Simulation summary

tetragonal Rh4Sn3Sr2Zn (#115) by r2SCAN -> absorption of a small sphere in water (400 to 700 nm) 24 μm²/μm³, absorption of a small sphere in water (700 to 1350 nm) 5.8 μm²/μm³
Zr5Mn (Cmmm) by r2SCAN -> absorption of a small sphere in water (400 to 700 nm) 11 μm²/μm³, absorption of a small sphere in water (700 to 1350 nm) 4.2 μm²/μm³
Rh2ZnAl (P4/mmm) by r2SCAN -> absorption of a small sphere in water (400 to 700 nm) 18 μm²/μm³, absorption of a small sphere in water (700 to 1350 nm) 7.8 μm²/μm³
monoclinic Mg2Sb (#12) by r2SCAN -> absorption of a small sphere in water (400 to 700 nm) 13 μm²/μm³, absorption of a small sphere in water (700 to 1350 nm) 8.7 μm²/μm³
tetragonal AuPd4Pt (#123) by r2SCAN -> absorption of a small sphere in water (400 to 700 nm) 16 μm²/μm³, absorption of a small sphere in water (700 to 1350 nm) 3.0 μm²/μm³
tetragonal AlGa4In3Sr2 (#115) by r2SCAN -> absorption of a small sphere in water (400 to 700 nm) 11 μm²/μm³, absorption of a small sphere in water (700 to 1350 nm) 4.5 μm²/μm³
orthorhombic Al4IrY (#51) by r2SCAN -> absorption of a small sphere in water (400 to 700 nm) 11 μm²/μm³, absorption of a small sphere in water (700 to 1350 nm) 2.8 μm²/μm³
monoclinic Nb2Se6Ti (#12) by r²SCAN+rVV10 -> absorption of a small sphere in water (400 to 700 nm) 18 μm²/μm³, absorption of a small sphere in water (700 to 1350 nm) 7.3 μm²/μm³
orthorhombic Au2GaSn (#59) by r2SCAN -> absorption of a small sphere in water (400 to 700 nm) 10 μm²/μm³, absorption of a small sphere in water (700 to 1350 nm) 2.6 μm²/μm³
tetragonal As3MgRh4Sr2 (#115) by r2SCAN -> absorption of a small sphere in water (400 to 700 nm) 22 μm²/μm³, absorption of a small sphere in water (700 to 1350 nm) 6.1 μm²/μm³
monoclinic RhSbSn (#14) by r2SCAN -> absorption of a small sphere in water (400 to 700 nm) 7.3 μm²/μm³, absorption of a small sphere in water (700 to 1350 nm) 4.9 μm²/μm³
orthorhombic Ge3PdSc4 (#25) by r2SCAN -> absorption of a small sphere in water (400 to 700 nm) 17 μm²/μm³, absorption of a small sphere in water (700 to 1350 nm) 6.4 μm²/μm³
rhombohedral Ca3MgZn8 (#160) by r2SCAN -> absorption of a small sphere in water (400 to 700 nm) 14 μm²/μm³, absorption of a small sphere in water (700 to 1350 nm) 3.2 μm²/μm³
monoclinic O2TeV (#12) by r²SCAN+U+rVV10 -> absorption of a small sphere in water (400 to 700 nm) 22 μm²/μm³, absorption of a small sphere in water (700 to 1350 nm) 2.4 μm²/μm³
In3Te (Pmmn) by r²SCAN+rVV10 -> absorption of a small sphere in water (400 to 700 nm) 8.9 μm²/μm³, absorption of a small sphere in water (700 to 1350 nm) 2.6 μm²/μm³
tetragonal Ba2Ir3NiSn4 (#115) by r2SCAN -> absorption of a small sphere in water (400 to 700 nm) 26 μm²/μm³, absorption of a small sphere in water (700 to 1350 nm) 6.5 μm²/μm³